Calculations on NaSr₄Ge₃ (I4/mcm, #140) with r2SCAN, from the Fermi surface yield a mean plasma frequency of 1.63 eV. Calculations on C15 SrIr₂ with r2SCAN, from the Fermi surface yield a mean plasma frequency of 3.58 eV. With r2SCAN, from the Fermi surface, we obtain for Hf8C3N4 (C2/m) a mean plasma frequency of 3.85 eV. With r2SCAN+rVV10, from the Fermi surface, we obtain for NdMo6Te8 (R-3) a mean plasma frequency of 1.28 eV. With PBEsol, from the Fermi surface, we obtain for TaNiGe (Pnma, #62) a mean plasma frequency of 2.84 eV. With r2SCAN+D4, from the Fermi surface, we obtain for TaSe5 (Cmcm) a mean plasma frequency of 3.50 eV. With r2SCAN+rVV10, from the Fermi surface, we obtain for Sr3Ag8TiNb3O13 (P-1) a mean plasma frequency of 3.13 eV. Calculations on TaCo₃Ga₂ (P3̄m1, #164) with r2SCAN, from the Fermi surface yield a mean plasma frequency of 2.11 eV. Calculations on Ti₃Bi₂ (P4/nmm, #129) with r2SCAN, from the Fermi surface yield a mean plasma frequency of 2.17 eV. Calculations on Hf₃Cu₄Si₂ (P6̄2m, #189) with r2SCAN, from the Fermi surface yield a mean plasma frequency of 2.47 eV.